First-principles data

Formula, Symmetry, Case, Theory, Remark, Result
O13Ta6, C2/m, -, DFT (r2SCAN), -, hyperbolic window width 0.64 eV; avg. Im ε_inter for λ from 800 to 2500 nm 6.5
LuO3Pr, Pnma, -, DFT (r2SCAN), -, hole–LO-phonon Fröhlich coupling αh 4.00; Eb (hole polaron) 251 meV; mean polar LO phonon energy 59 meV
Hf3N4, C2/m, "Sc on Hf's site, site 4i at 0.23 0 0.73, in the growth that favours it most", r2SCAN with HSE06 band edges, -, defect formation energy of the 0 charge state for EF at the valence band edge 2.58 eV; defect formation energy of the -1 charge state for EF at the valence band edge 2.58 eV
AsNbRu, P-62m, -, hybrid DFT (HSE06), -, magnitude of the largest Nb magnetic moment within atomic spheres 0.22 μB; magnitude of the largest Ru magnetic moment within atomic spheres 0.17 μB
FeCoPd3, P21/m, -, DFT (r2SCAN), -, formation energy from the elements -0.07 eV per atom
KPdF6, R-3m, -, DFT (r2SCAN), -, formation energy from the elements -1.78 eV per atom
Cu3LiTe4Ti, P-43m, -, hybrid DFT (HSE06), -, lowest q = 0 optical phonon frequency ν_opt (minus sign if imaginary) 55.64 cm⁻¹
HfIrRuY, I4/mmm, -, hybrid DFT (HSE06), -, longitudinal acoustic velocity (polycrystalline average) 4.690 km/s; transverse acoustic velocity vT in polycrystalline form 2.541 km/s; Debye temperature from elastic constants 320.1 K
Be2GaN4P, Pc, -, DFT (r2SCAN), -, calculated density 4.21 g cm⁻³; decomposition energy ΔEd (compound minus competing phases) 8 meV atom⁻¹; cohesion energy 5.16 eV per atom
BiLi3Se6Y2, C2/m, -, DFT (r2SCAN), -, calculated smallest direct gap including spin–orbit coupling (SOC) 2.22 eV
AgGaS5Zn3, P1, "N on the S site (NS), 1a position (0.14, 0.52, 0.61), optimal growth conditions for forming this defect", r2SCAN with HSE06 band edges, further charges may be stable, formation energy with the Fermi level at midgap 2.29 eV
K3La2AcS6, C2/m, -, DFT (r2SCAN), -, r2SCAN-calculated gap in the absence of spin-orbit effects 3.07 eV